Calculated properties

1. EuCu2Al3 (P6/mmm): rMS-RPBEl spin polarisation near the Fermi level 76.83 %, largest spin moment on one atom 6.470 μB
2. Ca5Y3Se8 (R-3m): r2SCAN+rVV10 wavelength (dip in reflectance) 640 nm, reflectance (dip in reflectance) 4 %
3. Y2Ni2Al (Immm): r²SCAN colour CIELAB (L*) 79, colour CIELAB (a*) 0.00, colour CIELAB (b*) 1, colour CIELAB (C*) 1
4. Ba2LaInTe5 (Cmc21): r2SCAN+SOC valence spin splitting 0.00 meV, valence spin splitting coefficient α 0.19 eV Å, conduction spin splitting 11 meV, conduction spin splitting coefficient α 0.61 eV Å
5. rutile tin dioxide (P4$_{2}$/mnm), pair made of a N dopant on an O site and a Zn dopant on a Sn site (NO–ZnSn): HSE metastable transition level above valence band (-1/-2) 2.09 eV, metastable transition level below conduction band (-1/-2) 0.75 eV
6. Rh$_{4}$AuZnGa$_{2}$ (P4/mmm): r²SCAN states at the Fermi level 0.79 per eV per atom
7. C$_{8}$H$_{14}$O$_{4}$ (P1): r2SCAN+rVV10 mean Bader basin volume (C) 7.3 Å³, mean Bader basin volume (H) 5.7 Å³, mean Bader basin volume (O) 16.2 Å³
8. Sr2SiO4 (Fddd): r²SCAN electron effective mass 0.43 electron masses